Task: estimate the r²SCAN+SOC result for α-O4Sr2V ((001) in-plane biaxial strain of +1%).
Answer: DOS near EF (about ±0.2 eV) 0.329 states/eV per atom, maximum spin magnetic moment on a single atom 0.993 μB and magnitude of the largest atomic orbital magnetic moment 0.029 μB

Q: What does r²SCAN give for Ta5Cr (C2/m) (+2% uniaxial strain along [001], other dimensions held)?
A: The DOS near EF (about ±0.2 eV) is 1.151 states/eV per atom, the E(ε) − E(0) is 5.808 meV atom⁻¹ and the σ (uniaxial, tension positive) is 5.367 GPa.

Q: What does PBEsol give for Ba2Cu3Se2O2 (I4/mmm)?
A: The DOS near EF (about ±0.2 eV) is 0.243 states/eV per atom, the Voigt–Reuss–Hill shear modulus is 38.61 GPa, the polycrystalline Young's modulus (Hill) is 98.08 GPa, the C11 is 144.6 GPa, the C12 is 55.85 GPa and the C13 is 43.58 GPa.

Task: estimate the PBEsol result for the (100) facet of Ru2Si2Yb (I4/mmm) (4.1 Å thick) (remark: doubtful).
Answer: DOS near EF (about ±0.2 eV) 1.328 states/eV per atom

Q: What does r²SCAN give for BaC4Co4Sr (I422)?
A: The DOS near EF (about ±0.2 eV) is 0.485 states/eV per atom.

Task: estimate the PBEsol+SOC result for UCuP2 (I4/mmm) (remark: doubtful).
Answer: DOS near EF (about ±0.2 eV) 1.366 states/eV per atom, maximum spin magnetic moment on a single atom 1.060 μB and magnitude of the largest atomic orbital magnetic moment 1.223 μB

Task: estimate the PBEsol result for Co2Si2Zr (I4/mmm) (+3% biaxial strain in (100), no Poisson relaxation).
Answer: DOS near EF (about ±0.2 eV) 0.563 states/eV per atom, E(ε) − E(0) 31.73 meV atom⁻¹ and average in-plane stress (tensile positive) 12.10 GPa

Q: What does SOGGA give for TiNbS (P4/nmm)?
A: The DOS near EF (about ±0.2 eV) is 0.602 states/eV per atom.

Task: estimate the PBEsol result for the (100) facet of RhRu5 (C2/m) (9.4 Å thick).
Answer: DOS near EF (about ±0.2 eV) 1.224 states/eV per atom

Q: What does PBEsol give for TaW3 (Immm) ((100) in-plane biaxial strain of +1.5%)?
A: The DOS near EF (about ±0.2 eV) is 0.391 states/eV per atom, the average band velocity magnitude at EF is 7.599 10⁵ m/s, the E(ε) − E(0) is 11.75 meV atom⁻¹ and the average in-plane stress (tensile positive) is 7.668 GPa.

Q: What does HSE06 give for the (101) surface of HfTa5Mo4 (P4/mmm) (12.6 Å film)?
A: The DOS near EF (about ±0.2 eV) is 0.727 states/eV per atom.

Task: estimate the LDA result for AgNiP (P4/nmm).
Answer: DOS near EF (about ±0.2 eV) 0.702 states/eV per atom

Q: What does OFR2 give for trigonal BaSi2 (P-3m1) (-1.2% uniaxial strain along [0001])?
A: The DOS near EF (about ±0.2 eV) is 0.326 states/eV per atom, the average band velocity magnitude at EF is 5.477 10⁵ m/s, the E(ε) − E(0) is 1.195 meV atom⁻¹ and the σ (uniaxial, tension positive) is -0.819 GPa.

Task: estimate the SCAN result for Ag2In3Ni (P3m1).
Answer: DOS near EF (about ±0.2 eV) 0.381 states/eV per atom

Task: estimate the r²SCAN result for CaPd2Zr (P4/mmm) (remark: doubtful).
Answer: DOS near EF (about ±0.2 eV) 0.610 states/eV per atom and average band velocity magnitude at EF 4.630 10⁵ m/s

Task: estimate the LDA result for Ga3HfPt4Sr2 (P-4m2).
Answer: DOS near EF (about ±0.2 eV) 0.523 states/eV per atom